compound & space group & case & method & calculated smallest direct gap [eV] \\
\hline
C$_6$H$_{14}$N$_4$O$_4$Te$_2$ & P-1 & under an applied pressure of 1 GPa & rVV10 & 1.367 \\
Ga2Al5Sb7 & R3m & - & r²SCAN & 0.947 \\
K2NiF4-type calcium orthosilicate & I4/mmm & (001) surface, 17.4-Å-thick slab & HSE & 4.557 \\
caesium tetrachlorozincate (Cs$_2$ZnCl$_4$) & I4/mmm & - & DD-r2SCANH & 6.993 \\